Q: What does r²SCAN give for HoP5 (space group P21/m) (at 300 K)?
A: The phonon frequency at which cumulative κ_lat reaches 50% of the total is 51 cm⁻¹ and the phonon frequency at which cumulative κ_lat reaches 90% of the total is 135 cm⁻¹.

Task: estimate the r2SCAN+U result for CoCrF6 (space group P-1) (calculated at 600 K).
Answer: phonon frequency at which cumulative κ_lat reaches 50% of the total 88 cm⁻¹ and phonon frequency at which cumulative κ_lat reaches 90% of the total 301 cm⁻¹

Q: What does r²SCAN give for SrCa2S3 (space group Immm) (at 600 K)?
A: The phonon frequency at which cumulative κ_lat reaches 50% of the total is 71 cm⁻¹ and the phonon frequency at which cumulative κ_lat reaches 90% of the total is 164 cm⁻¹.

Task: estimate the r²SCAN result for lanthanum zirconate (space group C2/m) (calculated at 300 K).
Answer: phonon frequency at which cumulative κ_lat reaches 50% of the total 45 cm⁻¹ and phonon frequency at which cumulative κ_lat reaches 90% of the total 160 cm⁻¹